With r²SCAN, we obtain for tetragonal Ce₂PS in I4₁/amd, No. 141 a formation energy per atom of -2.11 eV per atom.

With r²SCAN, we obtain for Zr2Ni2Sn in P4/mbm an imaginary part of the interband dielectric function at 0.5 eV of 26, an imaginary part of the interband dielectric function at 0.75 eV of 38, an imaginary part of the interband dielectric function at 1 eV of 41, an imaginary part of the interband dielectric function at 1.25 eV of 33, an imaginary part of the interband dielectric function at 1.5 eV of 26 and an imaginary part of the interband dielectric function at 2 eV of 25.

With r2SCAN+rVV10, we obtain for hexagonal InS in P6₃/mmc, No. 194 a B0 of 30 GPa.

Calculations on tetragonal CaGd₂S₂F₄ in I4/mmm, No. 139 with r²SCAN yield a F-site Vzz of -2.25 ×10²¹ V/m² and an EFG asymmetry (F) of 0.26.

Calculations on tetragonal NbFeRh₂ in P4/mmm, No. 123 with r²SCAN yield a formation energy per atom of -0.40 eV per atom.

With r²SCAN, we obtain for tungsten-titanium metallic glass (72 at.% W and 28 at.% Ti) (remark: a learned potential made the glass; some cells are partly ordered) a Kubo-Greenwood resistivity at 300 K of 143 micro-ohm cm.

Calculations on monoclinic Tl₂PbNp₃O₁₂ in C2/m, No. 12 with r2SCAN+U yield a mean Tl Bader volume of 31.1 Å^3, a mean Pb Bader volume of 20.6 Å^3, a mean Np Bader volume of 13.7 Å^3 and a mean O Bader volume of 15.4 Å^3.

Calculations on trigonal KCoTc₂O₈ in P3̄, No. 147 with HSE yield a maximum absolute site-projected moment within Co spheres of 2.56 Bohr magnetons and a maximum absolute site-projected moment within Tc spheres of 0.20 Bohr magnetons.

With r²SCAN, we obtain for the hexagonal HfMnGe(101̄0) surface in P6̄2m, No. 189 (outermost layer Hf, subsurface Ge) a displacement of surface hafnium atoms away from the middle of the slab of -0.20 Å.

Calculations on monoclinic Se₂S in P2₁, No. 4 with r2SCAN+SOC yield a Seebeck coefficient α (undoped, direction of maximum σ, T = 900 K) of -293 uV/K and a Seebeck coefficient α without doping (third most conductive axis, T = 900 K) of 294 uV/K.

With r²SCAN, we obtain for tetragonal SrLaFe₂O₅ in P4/mmm, No. 123 a formation energy per atom of -2.49 eV per atom.

With HSE, we obtain for Sb on Al's site in amorphous Al2O3 (mean over sites) (remark: this method failed its lab check; a learned potential made the glass) an effective Hubbard correlation energy U of the defect in the +1 charge state of -0.78 eV and an effective Hubbard correlation energy U of the defect in the 0 charge state of 3.21 eV.